Computed values

[MACE-MPA-0 (machine-learned potential)] tetragonal CaO2 [I4/mmm]: unit cell volume = 76.90 Å³, number of atoms in the cell = 6, volume per atom = 12.82 Å³
[SevenNet-0 (machine-learned potential)] TiTaCo₆ [P4/mmm, No. 123]: unit cell volume = 94.60 Å³, number of formula units Z = 1
[r²SCAN+SOC] Rb₃K₂AgSb₂ [R3̄m, No. 166]: unit cell volume (hexagonal axes) = 943.6 Å³, number of atoms in the cell = 24
[r2SCAN] Hf₃Zr₂N₄ [C2/m, No. 12]: unit cell volume (18 atoms) = 236.0 Å³
[r²SCAN+rVV10] Ta₆PtAg [Pm3̄, No. 200]: unit cell volume (Z = 1) = 139.1 Å³
[PET-OMAD-S (machine-learned potential)] ordered Hf₀.₅Zr₀.₅C [Cm, No. 8]: unit cell volume = 299.7 Å³, number of atoms in the cell = 24
[r²SCAN+rVV10] Sm₃TiSb₅ [P6₃/mcm, No. 193]: unit cell volume = 464.2 Å³, number of formula units Z = 2
[PET-MAD-S 1.6 (machine-learned potential)] CdS [P3₁21, No. 152]: unit cell volume = 132.9 Å³, number of formula units Z = 3
[r2SCAN] CaBi₂ [Cmcm, No. 63]: unit cell volume = 375.2 Å³, number of atoms in the cell = 12
[LDA] Al₄Sb₃P [P4̄3m, No. 215]: unit cell volume = 208.4 Å³, number of formula units Z = 1, volume per atom = 26.05 Å³
[HSE06] SrRuIrGa₂ [I4̄m2, No. 119]: unit cell volume = 195.6 Å³, number of formula units Z = 2, volume per atom = 19.56 Å³
[r2SCAN] W₄Cu [I4/m, No. 87]: unit cell volume (10 atoms) = 152.4 Å³
[EAM (force field)] Co₃Pd [P6̄m2, No. 187]: unit cell volume (Z = 1) = 48.85 Å³
[r2SCAN] Gd₂PdSi₃ [P6/mmm, No. 191]: unit cell volume (Z = 2) = 238.1 Å³
[r2SCAN] Cu₃SbS₄ [P4̄3m, No. 215]: unit cell volume (Z = 1) = 155.1 Å³
[r²SCAN+D3(BJ)-ATM] TiIrCuAl [F4̄3m, No. 216]: unit cell volume (16 atoms) = 220.8 Å³, volume per atom = 13.80 Å³